Calculated properties

Calculations on ZrTaVO6 (space group P42nm) (at 300 K) with r2SCAN+U yield an a-axis κ_ph within one 100 nm crystallite of 5.3 W m-1 K-1, a lattice thermal conductivity along the b axis within a single 100 nm grain of 5.3 W m-1 K-1 and a grain-interior phonon thermal conductivity parallel to c at 100 nm grain size of 4.0 W m-1 K-1.
With r2SCAN, we obtain for IrCo7 (space group Fm-3m, No. 225) an unscreened intraband plasma energy of 6.22 eV, a solar absorptance of an opaque sample of 31 %, a luminous transmittance of a 10 nm thick film of 17 % and an interband ε_2 averaged over 800–2500 nm of 43.
Calculations on RbAsBr4 (space group Cmcm, No. 63) with r2SCAN+rVV10 yield a hole DOS effective mass of 1.9 m_0, a N_v at 300 K of 6.6e+19 per cm³ and a valence-band separation E_v1 − E_v2 of 0.18 eV.
With r2SCAN, we obtain for CaPd9Sb2 (space group P4/mmm) a V_zz(Ca) of 0.83 ×10²¹ V/m², a η_Q(Ca) of 0.00, a Ca quadrupolar coupling constant C_Q (absolute value) of 0.821 MHz, a highest zero-field quadrupole resonance frequency of the Ca nuclei of 0.176 MHz, a V_zz(Sb) of -1.17 ×10²¹ V/m² and a η_Q(Sb) of 0.00.
Calculations on Cmcm HfTe5(010) on Immm Sr2PdO3(001) with r2SCAN+rVV10 with HSE06 band edges (remark: this method failed a lab check: a barrier's change between two metals on one substrate) yield an electron barrier height of 1.10 eV and a hole barrier height of 0.93 eV.
With DD-r2SCANH, we obtain for AlNaO2 (space group Pna21, No. 33) a calculated band gap of 8.18 eV.
Calculations on a Bi interstitial (Bi_i) in GaBi25O39 (space group P1, No. 1) (at the allowed chemical potentials that minimize its formation energy) with r2SCAN with HSE06 band edges (remark: further charges may be stable) yield a formation energy at the VBM for charge state +3 of -3.69 eV and a formation energy at the VBM for charge state +1 of 1.43 eV.
With LDA, we obtain for KHBr2 (space group P63/mmc) a calculated band gap of 4.30 eV.
With r2SCAN, we obtain for BiYSrBaO6 (space group P222, No. 16) an effective electron mass in the c direction of 0.57 m_0, an effective mass of electrons along the crystallographic b axis of 0.59 m_0 and an electron effective mass along a of 0.60 m_0.
With HSE06, we obtain for a random substitutional alloy of Zn0.857Pb0.143Te (space group F-43m, No. 216) (remark: The cell didn't keep the structure that is given, since its atoms moved up to 1.4 Å from their sites, so its values are those of a distorted form) a calculated E_g^SOC of 1.59 eV.
Calculations on a S interstitial (S_i) in cubic ZrOS (at the allowed chemical potentials that minimize its formation energy) with r2SCAN with HSE06 band edges yield an E_form (E_F at midgap) of 3.57 eV.
With r2SCAN, we obtain for Sc4IrIn3 (space group P4/mmm) a density of states at the Fermi energy of 0.46 per eV per atom.
With r2SCAN, we obtain for NaW2O9As (space group P212121, No. 19) a 11 component of the elastic stiffness tensor in Voigt notation of 125 GPa, a 12 component of the elastic stiffness tensor in Voigt notation of 28.2 GPa, a 13 component of the elastic stiffness tensor in Voigt notation of 27.2 GPa, a 22 component of the elastic stiffness tensor in Voigt notation of 70.5 GPa, a 23 component of the elastic stiffness tensor in Voigt notation of 42.7 GPa and a 33 component of the elastic stiffness tensor in Voigt notation of 61.9 GPa.
Calculations on Mo2NbW5 (space group Cmmm) with PBEsol yield a compression modulus of 295 GPa.
Calculations on Ni3O8 (space group R-3, No. 148) with r2SCAN yield an average volume per atom of 9.1 Å^3/atom.
With r2SCAN+rVV10, we obtain for Cs3RbK2Bi2 (space group P3m1) a formation energy from the elements of -0.52 eV/atom.